[SCAN] RbTaBr6 [No. 166], same cell size and shape as RbTaCl6: computed Eg (direct) = 2.186 eV
[hybrid DFT (HSE06)] Ga3SbAs2 [No. 119]: computed Eg (direct) = 0.797 eV
[hybrid DFT (HSE06)] In5GaP6 [No. 157]: computed Eg (direct) = 1.531 eV
[vdW-DF-cx] LiYF4(001) surface [No. 88], 8.0 Å thick layer: computed Eg (direct) = 7.270 eV [observed: bulk LiYF4 (I41/a): band gap = 10.48 eV]
[hybrid DFT (HSE06)] InHCl [No. 139]: computed Eg (direct) = 3.576 eV
[rev-vdW-DF2] 2H-WS2 [P63/mmc], sheet, 1 layer: computed Eg (direct) = 1.893 eV [observed: bulk WS2 (P63/mmc): smallest direct gap = 1.98 eV (300 K, A exciton transition energy, exciton binding not added)]
[HSE06+D3] 1T-PtS2: computed Eg (direct) = 1.708 eV
[HLE17] Zn6Te5S [No. 23]: computed Eg (direct) = 1.089 eV
[DFT (r2SCAN)] Sn3NO4F3 [No. 146], under an applied pressure of 10 GPa (remark: doubtful: two programs disagree under PBEsol): computed Eg (direct) = 1.198 eV
[vdW-DF-cx] B2PSb [R3m], (11-20) surface, 10.4 Å film (remark: doubtful: the gap is so narrow that the bands may be crossed or inverted): computed Eg (direct) = 0.684 eV
[B1WC] InGa2As3 [No. 44]: computed Eg (direct) = 0.825 eV
[PBE0@PBE] ordered Mg0.5Zn0.5Se [No. 156]: computed Eg (direct) = 3.361 eV
[DFT (PBEsol)] Ag4Zn2Si2Se3S5 [P1], +4.5% uniaxial strain along [100], other dimensions held: computed Eg (direct) = 1.145 eV
[DFT (r2SCAN)] Mg2Si2PSbAs2 [No. 5]: computed Eg (direct) = 1.271 eV
[HSE06+D3] Al2SeSI2 [No. 2]: computed Eg (direct) = 2.792 eV
[DFT-LDA] ordered Al0.75Ga0.25O [No. 5], biaxially strained by +2% in the (001) plane, cell otherwise fixed: computed Eg (direct) = 2.452 eV